Simulation summary

When the (0001) surface of InHf4S8 in R-3m is calculated with DFT (r2SCAN), the work function is 4.02 eV.
When a (001)-oriented surface of SrIrGe3 (strontium iridium germanide) in #107 (Ir-terminated, with 2 Ge beneath) is calculated with DFT (r2SCAN), the work function is 4.92 eV.
We ran DFT (r2SCAN) on a (001)-oriented surface of ScNb4C4 (scandium niobium carbide) in #12 and found that its work function is 3.34 eV.
When a (110)-oriented surface of Fe3NiN (iron nickel nitride) in #221 (terminated by half a layer of Fe, with FeNiN beneath) is calculated with DFT (r2SCAN), the work function is 3.72 eV.
When the (021) surface of VO2 in Pbca (ending in 2 O over 2 V) is calculated with DFT (r2SCAN), the work function is 5.62 eV. In the lab, VO2 (P21/c) shows a work function of 4.81 eV.
When the (001) surface of Ag2AlF6 in P21/c (ending in Ag over F) is calculated with DFT (r2SCAN), the work function is 6.60 eV.
When a (001)-oriented surface of PbZr2O2 (lead zirconium oxide) in #139 is calculated with DFT (r2SCAN), the work function is 5.14 eV.
We ran hybrid DFT (HSE06) on a (010)-oriented surface of OsBiSe (osmium bismuth selenide) in #14 (9.6 Å film) and found that its work function is 4.48 eV.
When a (0001)-oriented surface of Sr2IrIn2As3 (strontium iridium indium arsenide) in #187 is calculated with DFT (r2SCAN), the work function is 4.53 eV.
We ran DFT (r2SCAN) on a (211)-oriented surface of C12A7 electride (C12A7:e-) (O-terminated, with CaO, O and Ca beneath) and found that its work function is 3.18 eV. In the lab, Ca6Al7O16 (C12A7 electride, I-43d) shows a work function of 2.4 eV.
We ran BLYP on a slab cut parallel to the (110) plane of intermetallic Ti3W2Zn (about 9 Å thick, with Zr for the outermost Ti) and found that its work function is 3.21 eV.
When the (110) intermetallic Fe5Ni3 surface in #65 (terminated by 2 Fe, with Ni beneath) is calculated with DFT (r2SCAN), the work function is 3.92 eV.
When the (203) surface of MgHf2N3 in Pnma is calculated with DFT (r2SCAN), the work function is 2.06 eV.
We ran DFT (PBEsol) on the (105) surface of Tc2Al in I4/mmm and found that its work function is 4.46 eV.
We ran r2SCAN+rVV10 on the (0001) surface of Mo2TeSe2S in P3m1 (ending in Se over Mo, Se, Se, Mo, Se and Te) and found that its work function is 4.72 eV.
We ran r2SCAN+rVV10 on the (001) surface of KSrN4 in C2/m and found that its work function is 1.90 eV.